Calculations on InSb3O6 (space group C2) with r2SCAN+rVV10 yield a volume of the unit cell (80 atoms) of 1238 Å³.
Calculations on CrZr2AsSe4 (space group P3m1) with r2SCAN+rVV10 yield a volume of the unit cell of 1861 Å³, a number of atoms in the cell of 80 and a volume per atom of 23.26 Å³.
Calculations on Mg3Hg2SSe4 (space group R3m) with BEEF-vdW yield a volume of the unit cell (hexagonal axes) of 843.5 Å³ and a number of atoms in the cell of 30.
With r2SCAN+rVV10, we obtain for ordered Sn0.6Ge0.4S2 (space group P-3m1) a volume of the unit cell of 326.5 Å³, a number of atoms in the cell of 15 and a volume per atom of 21.77 Å³.
With GGA-PBEsol, we obtain for L12 PdAu3 a volume of the unit cell (4 atoms) of 65.28 Å³ and a volume per atom of 16.32 Å³.
With GGA-PBEsol, we obtain for Ni4Re (space group I4/m) a volume of the unit cell (Z = 2) of 111.0 Å³.
Calculations on Al2S2Te (space group I4_1md) with SevenNet-0 (machine-learned potential) yield a volume of the unit cell of 529.9 Å³ and a number of atoms in the cell of 20.
Calculations on WMoGeSi3 (space group Cm) with SOGGA11 yield a volume of the unit cell (12 atoms) of 171.1 Å³.
With HSE06+D3, we obtain for HfSe2I2 (space group P-1) a volume of the unit cell (10 atoms) of 326.9 Å³.
With PBE+D3(BJ), we obtain for TaTe2 (tantalum ditelluride) (space group P6_3/mmc) a volume of the unit cell (6 atoms) of 151.7 Å³.
With HSEsol, we obtain for RbH2PO4 (rubidium dihydrogen phosphate) (space group I-42d) a volume of the unit cell (Z = 4) of 410.2 Å³ and a volume per atom of 12.82 Å³.
With r2SCAN+rVV10, we obtain for PtPb3Bi (space group P4_2/mnm) a volume of the unit cell of 540.8 Å³ and a number of atoms in the cell of 20.
Calculations on Mg2LuTaO6 (space group P4/mmm) with r²SCAN yield a volume of the unit cell of 134.2 Å³ and a number of atoms in the cell of 10.
With r²SCAN, we obtain for Sc8N5 (space group R-3m) a volume of the unit cell (hexagonal axes) of 561.2 Å³ and a number of atoms in the cell of 39.
With DFT-LDA, we obtain for CsTmZnTe3 (space group Cmcm) a volume of the unit cell of 783.6 Å³ and a number of atoms in the cell of 24.
With r2SCAN+rVV10, we obtain for ZrSnTe (space group P4/nmm) a volume of the unit cell of 145.9 Å³ and a number of atoms in the cell of 6.